DFT results

| Compound | Symmetry | System | Method | Result |
|---|---|---|---|---|
| Hf2ZrPtAu2Al3 | Amm2 | (010) surface, ending in Hf over Au | r2SCAN | outward shift δz of outer Hf atoms with respect to mid-slab -0.23 Å |
| (010)-oriented SrVO3 surface | P2_1/m | SrVO3-terminated, with SrVO3 beneath | r2SCAN+U | outward shift δz of outer Sr atoms with respect to mid-slab -0.04 Å; outward shift δz of outer V atoms with respect to mid-slab -0.21 Å |
| HgGeSe | P21/m | (100) surface, ending in Hg over Se | r2SCAN+rVV10 | outward shift δz of outer Hg atoms with respect to mid-slab 0.57 Å |
| (210)-oriented rock-salt baria surface | Fm-3m | BaO-terminated, with BaO beneath | r2SCAN | outward shift δz of outer Ba atoms with respect to mid-slab -0.08 Å; outward shift δz of outer O atoms with respect to mid-slab -0.31 Å |
| Ni2Pd5 | I4/mmm | (107) surface, ending in NiPd2 over Pd | r2SCAN | outward shift δz of outer Pd atoms with respect to mid-slab -0.01 Å; outward shift δz of outer Ni atoms with respect to mid-slab -0.17 Å |
| HgP2 | Pna21 | (110) surface, ending in Hg over HgP2 | r2SCAN | outward shift δz of outer Hg atoms with respect to mid-slab -0.97 Å |
| (101)-oriented AgCd2InSe4 surface | I-42m | terminated by a half-occupied layer of Ag, with Se beneath | r2SCAN+rVV10 | outward shift δz of outer Ag atoms with respect to mid-slab -1.13 Å |
| (10-1)-oriented Na4CoO4 surface | P-1 | Na-terminated, with NaO beneath | r2SCAN+U | outward shift δz of outer Na atoms with respect to mid-slab -0.83 Å |
| (102)-oriented chalcopyrite silver gallium diselenide surface | - | Se-terminated, with Ag2Ga2Se2 beneath | r2SCAN+rVV10 | outward shift δz of outer Se atoms with respect to mid-slab 0.42 Å |
| (012)-oriented Cs2AgCl3 surface | Pnma | Cs-terminated, with AgCl2, Cs and Cl beneath | r2SCAN+rVV10 | outward shift δz of outer Cs atoms with respect to mid-slab 0.00 Å |
| (010)-oriented Mg3Te2Se surface | Cc | Mg-terminated, with MgTeSe beneath | r2SCAN+rVV10 | outward shift δz of outer Mg atoms with respect to mid-slab -0.51 Å |
| (100)-oriented BaGe(AsO4)2 surface | C2/m | O-terminated, with O and As beneath | r2SCAN | outward shift δz of outer O atoms with respect to mid-slab 0.26 Å |